Computed values

Task: estimate the r²SCAN result for VFe2Al5 (I4/mmm).
Answer: log moment slope with log volume 1.11 and hydrostatic bulk modulus 133 GPa

Task: estimate the r²SCAN result for Zr₂V₄Ga₃N₃ (C2/c).
Answer: log moment slope with log volume 5.53 and hydrostatic bulk modulus 150 GPa

Q: What does r²SCAN give for Sc₃Hf₂In₃ (Immm)?
A: The log moment slope with log volume is 1.99 and the hydrostatic bulk modulus is 83.0 GPa.

Task: estimate the r²SCAN result for TaVPt6 (P4/mmm).
Answer: log moment slope with log volume 0.53 and hydrostatic bulk modulus 259 GPa

Task: estimate the r²SCAN result for Y₆ZnIn (I4/mmm).
Answer: log moment slope with log volume -0.06 and hydrostatic bulk modulus 49.9 GPa

Task: estimate the r²SCAN result for LiNd₂Si₂ (P4/mbm) (remark: 4f moments left out).
Answer: log moment slope with log volume 0.19 and hydrostatic bulk modulus 62.9 GPa

Q: What does r²SCAN give for Y₃SiO (Pnma)?
A: The log moment slope with log volume is 0.59 and the hydrostatic bulk modulus is 87.8 GPa.

Q: What does r2SCAN+U give for SrAg₃Ni₄O₁₂ (Im3̄)?
A: The log moment slope with log volume is 2.36 and the hydrostatic bulk modulus is 172 GPa.